Simulation summary

formula; symmetry; case; theory; electronic heat capacity coefficient γ [mJ/(mol K²)]
IrNiO4; I41md; (110) surface, 4.4 Å film; PBEsol+DMFT; 20.088
WNi₂; -; thin film exposing the (110) face, slab thickness ca. 11 Å, Miller indices {111} in the underlying cubic lattice, Co substitution at the outermost Ni positions; PBEsol+DMFT; 9.258
LaCo₂PtAl₂; No. 66; -; PBEsol+DMFT; 15.042
RuPd3Ge2Si2; P4mm; +1.5% biaxial strain in the (001) plane; PBEsol+DMFT; 19.648
ordered NiGeS₀.₅Te₁.₅; No. 160; -; PBEsol+DMFT; 5.384
SrCo₂In₂; No. 139; -; PBEsol+DMFT; 12.655
VRh₃; No. 221; under uniaxial strain of -1.5% in the [111] direction; PBEsol+DMFT; 6.388
rhombohedral perovskite LaCuO₃; -; (0001) in-plane biaxial strain of +0.5%; PBEsol+DMFT; 3.725
Fe3Sn; P63/mmc; +0.5% uniaxial strain along [1-100]; PBEsol+DMFT; 144.68
V₅S₄; No. 87; -; PBEsol+DMFT; 18.837
TiTaNbIr; F-43m; -1.5% biaxial strain in the (001) plane; PBEsol+DMFT; 8.068
GeNbSi₂C₃Sn; No. 8; in the GePbSi₂C₃Sn lattice; PBEsol+DMFT; 11.360
TiMoN; Pmn21; -; PBEsol+DMFT; 4.470
Sc2TiN2; Immm; on the lattice of Sc2ZrN2; PBEsol+DMFT; 9.625
Ti₃Cu₅; No. 123; -; PBEsol+DMFT; 29.280
Pd2CuIn; P4/mmm; -; PBEsol+DMFT; 2.064